Simulation summary

## Cs2GeCl2F2 (space group Pnma), (001) surface
r2SCAN+rVV10 results
E_surf: 0.3 J/m^2

## Mn2Co3Zn3 (space group Pmmm)
r2SCAN+SOC results
spin magnetization: 1.36 T

## ScTa₃Ru₄ intermetallic (space group Pmmm)
DFT (r2SCAN) results
mean atoms-in-molecules (AIM) basin volume for Sc: 9.5 Å³
mean atoms-in-molecules (AIM) basin volume for Ta: 13.7 Å³
mean atoms-in-molecules (AIM) basin volume for Ru: 19.0 Å³

## SrAgSi (space group P63/mmc), Ba substituting for Sr, 1 in 8
MS-PBEl results
remark: doubtful: it includes the strain energy of another functional's geometry
ΔE_sub: 0.1 eV

## scandium tungsten oxide (Sc₂W₃O₁₂) (space group Pbcn), Nd_{Sc} center, at the defect's most favorable μ limit
r2SCAN with HSE06 band edges results
midgap formation energy: 0.74 eV

## Li₃Ta₃OS₂F₁₂ (space group P4/n)
DFT (r2SCAN) results
optical dielectric constant calculated with r2SCAN: 2.66

## GaOF (space group P4₁2₁2)
optB86b-vdW results
volumetric mass density: 5.09 g/cm3
formation energy with respect to competing phases: 10 meV atom⁻¹

## HgZnS2 (space group Cm)
DFT (r2SCAN) results
remark: signs depend on the cell's orientation
second-order nonlinear coefficient d11: 41.5 pm/V
second-order nonlinear coefficient d32: -32.2 pm/V
second-order nonlinear coefficient d33: 27.9 pm/V
second-order nonlinear coefficient d13: -26.7 pm/V
second-order nonlinear coefficient d31: 19.5 pm/V
second-order nonlinear coefficient d12: -19.4 pm/V